Computed values

crystal & symmetry & functional & remark & second-harmonic coefficient (d33) [pm/V] & second-harmonic coefficient (d31) [pm/V] \\
\hline
Sm$_{3}$CuSiS$_{7}$ & P6$_{3}$ & r2SCAN & signs depend on the cell's orientation & 3.28 & 0.48 \\